[r2SCAN+rVV10] CuIn₂Se₄ (space group I-4): unit cell volume = 360.4 Å³, number of atoms in the cell = 14
[r²SCAN] CuGaLaZn₂ (space group Imm2): unit cell volume = 188.7 Å³, number of atoms in the cell = 10
[HSE] As₅Ga₃In₃P (space group Pmm2): unit cell volume = 301.8 Å³, number of formula units Z = 1, volume per atom = 25.15 Å³
[r²SCAN] Al₄C₄Hf (space group P-3m1): unit cell volume = 210.1 Å³, number of atoms in the cell = 18
[r2SCAN+rVV10] MgSb₅ (space group C2/m): unit cell volume (Z = 4) = 712.3 Å³
[r²SCAN] In₂La₄O₄Te₃ (space group I4/mmm): unit cell volume = 652.9 Å³, number of atoms in the cell = 26, volume per atom = 25.11 Å³
[r²SCAN] skutterudite iridium triphosphide: unit cell volume (Z = 8) = 520.3 Å³
[r²SCAN] AgBiCr₄O₁₄ (space group I4): unit cell volume = 587.2 Å³, number of atoms in the cell = 40
[rVV10] LiH2N (space group P-421m): unit cell volume (Z = 2) = 60.71 Å³
[r²SCAN] Ta3Si4 (space group I4/mmm): unit cell volume = 211.8 Å³, number of formula units Z = 2
[r²SCAN] Hg3CdSe2Te2 (space group R3m): unit cell volume (hexagonal axes) = 776.0 Å³, number of formula units Z = 3, volume per atom = 32.33 Å³
[PET-OMat-S (machine-learned potential)] Au₆BaGa₄Sr (space group P6/mmm): unit cell volume = 262.4 Å³, number of formula units Z = 1
[MS2] Mg₂PbTi (space group P4/mmm): unit cell volume = 81.20 Å³, number of atoms in the cell = 4, volume per atom = 20.30 Å³
[r2SCAN+rVV10] Cu₂RhZr (space group Pmmn): unit cell volume = 114.9 Å³, number of atoms in the cell = 8
[LDA] ordered Cs₀.₅Rb₀.₅CuF₃ (space group I422) (remark: doubtful: it relaxed to a cell whose proportions differ from the given one's by over 8%): unit cell volume (20 atoms) = 262.2 Å³
[GGA-PBEsol] CInOY (space group R-3m): unit cell volume (hexagonal axes, 24 atoms) = 369.2 Å³, volume per atom = 15.38 Å³
[PET-OMat-S+D3(BJ) (machine-learned potential)] ε-InSe (space group P-6m2): unit cell volume = 234.3 Å³, number of atoms in the cell = 8
[BEEF-vdW] C₁₅H₁₀O₂ (space group P-1): unit cell volume = 567.6 Å³, number of formula units Z = 2
[r2SCAN0] HgO₅Si₂ (space group P-1): unit cell volume (Z = 8) = 966.4 Å³
[GGA-PBEsol] F₆Mg₂NaRb (space group R3): unit cell volume (hexagonal axes) = 381.0 Å³, number of formula units Z = 3
[r2SCAN+rVV10] OsPt2Sb2As2Te2 (space group Pbca): unit cell volume (Z = 4) = 755.3 Å³, volume per atom = 20.98 Å³
[PET-OMat-S (machine-learned potential)] Al₂CoNi (space group P4/mmm): unit cell volume (4 atoms) = 47.36 Å³
[PET-OMAD-S (machine-learned potential)] ordered Mg₀.₁Cd₀.₁Zn₀.₈Se (space group P3m1): unit cell volume (20 atoms) = 465.7 Å³, volume per atom = 23.28 Å³
[r2SCAN+D4] ClScSe (space group Pmmn): unit cell volume (Z = 2) = 149.6 Å³
[GFN1-xTB (tight binding)] CGeSi₆ (space group Cm): unit cell volume (16 atoms) = 313.9 Å³
[r²SCAN] GaTi₆Zn (space group P-6m2): unit cell volume = 129.8 Å³, number of formula units Z = 1
[GGA-PBEsol] chalcopyrite CuSe₂Tl: unit cell volume (Z = 4) = 402.7 Å³
[LDA] Al₂CuNi₃ (space group P-6m2): unit cell volume (Z = 1) = 66.54 Å³, volume per atom = 11.09 Å³
[GGA-PBEsol] Bi₂LaLi₃ (space group C2/m): unit cell volume = 284.1 Å³, number of formula units Z = 2, volume per atom = 23.68 Å³
[GGA-PBE] Au₃IrN (space group Pm-3m): unit cell volume (5 atoms) = 79.76 Å³
[rev-vdW-DF2] GeLa₃Te₂ (space group P-3m1): unit cell volume = 391.1 Å³, number of atoms in the cell = 12
[r²SCAN] IrNbRuSi (space group Cmc2₁): unit cell volume (16 atoms) = 233.4 Å³